[PET-MAD-S 1.6 (machine-learned potential)] MgZrZnSn in P-1: unit-cell volume = 78.93 Å³, number of formula units Z = 1, volume per atom = 19.73 Å³
[DFT-r2SCAN] CdRu₂O₆ in P3̄1m: unit-cell volume = 108.8 Å³, number of atoms in the cell = 9
[DFT-r2SCAN] CaScSiB₇ in Pmc2₁: unit-cell volume = 219.8 Å³, number of atoms in the cell = 20, volume per atom = 10.99 Å³
[DFT-r2SCAN] Rb₂Al₂SnSi in P4mm: unit-cell volume = 177.2 Å³, number of formula units Z = 1, volume per atom = 29.53 Å³
[DFT-r2SCAN] KCoIrS₃ in P2₁/m: unit-cell volume (Z = 2) = 243.2 Å³, volume per atom = 20.27 Å³
[r2SCAN+rVV10] In₂AlSb₃ in Cmc2₁: unit-cell volume = 783.4 Å³, number of formula units Z = 4
[rev-vdW-DF2] Nb₂TaMo in Cmm2: unit-cell volume (Z = 2) = 138.1 Å³, volume per atom = 17.26 Å³
[DFT-r2SCAN] strontium aluminum niobate (Sr₂AlNbO₆) in P4/mmm: unit-cell volume (Z = 1) = 120.5 Å³, volume per atom = 12.05 Å³
[PET-OMAD-S (machine-learned potential)] In₂SbAs in P4̄m2: unit-cell volume = 125.4 Å³, number of formula units Z = 1
[DFT-r2SCAN] KDy(SeO4)2 in P-3: unit-cell volume = 202.2 Å³, number of formula units Z = 1
[DFT (LDA)] TaMoRuPt in Pmmm: unit-cell volume (4 atoms) = 59.18 Å³, volume per atom = 14.80 Å³
[r2SCAN+rVV10] CuAu-ordered Ga2SbAs in P-4m2: unit-cell volume = 101.6 Å³, number of formula units Z = 1, volume per atom = 25.40 Å³
[DFT-HSE06] ScAsP₄ in P2₁/m: unit-cell volume = 229.1 Å³, number of atoms in the cell = 12
[DFT-r2SCAN] HgGaAlSe3Te in P1: unit-cell volume = 195.3 Å³, number of atoms in the cell = 7
[revTPSS] VTc in Pm-3m: unit-cell volume (Z = 1) = 26.88 Å³
[DFT-PBEsol] ordered Hf₀.₅Ti₀.₅Sn₂ in I422: unit-cell volume = 275.5 Å³, number of atoms in the cell = 12
[DFT-r2SCAN] V₃Mo₄ in R3̄: unit-cell volume (hexagonal axes, 42 atoms) = 608.6 Å³
[r2SCAN+D4] WS₄ in C2: unit-cell volume = 628.5 Å³, number of formula units Z = 6, volume per atom = 20.95 Å³
[DFT-r2SCAN] defect chalcopyrite zinc selenogallate in I4̄: unit-cell volume (14 atoms) = 338.9 Å³
[DFT-PBEsol] lead metastannate (PbSnO₃) in P4mm: unit-cell volume = 68.73 Å³, number of atoms in the cell = 5, volume per atom = 13.75 Å³
[r2SCAN+rVV10] Mg₂La₃In in P4/mmm: unit-cell volume = 185.7 Å³, number of atoms in the cell = 6
[DFT-PBEsol] Sn₂GeSiO₈ in C2/m: unit-cell volume = 254.0 Å³, number of formula units Z = 2, volume per atom = 10.59 Å³
[PW91] CuSbF₄ in Cmmm: unit-cell volume (12 atoms) = 181.8 Å³
[EAM (force field)] omega-phase titanium: unit-cell volume (3 atoms) = 52.47 Å³
[HISS] Ga₂Al₃PSb₄ in R3m: unit-cell volume (hexagonal axes) = 806.4 Å³, number of formula units Z = 3
[BEEF-vdW] AuBe5-type ZrNi₅: unit-cell volume = 307.0 Å³, number of formula units Z = 4
[DFT-PBEsol] SrMg2Ti2O7 in P1 (remark: doubtful: it relaxed to a cell whose proportions differ from the given one's by over 8%): unit-cell volume (Z = 2) = 266.9 Å³
[r2SCAN+D3(BJ)-ATM] YAsV2O8 in I-4m2: unit-cell volume = 302.3 Å³, number of atoms in the cell = 24
[DFT-PBEsol] ordered Zn₀.₅Cd₀.₅Se in R3m: unit-cell volume (hexagonal axes) = 302.3 Å³, number of atoms in the cell = 12, volume per atom = 25.19 Å³
[DFT-PBEsol] La2RhAl4Ge2 in I4/mmm: unit-cell volume (18 atoms) = 367.0 Å³
[DFT-r2SCAN] Pd₃Ga in P4/mbm: unit-cell volume (Z = 2) = 118.2 Å³
[PET-MAD-S 1.6 (machine-learned potential)] ZrTi₂PdSi₄ in Pm: unit-cell volume (Z = 1) = 126.2 Å³, volume per atom = 15.78 Å³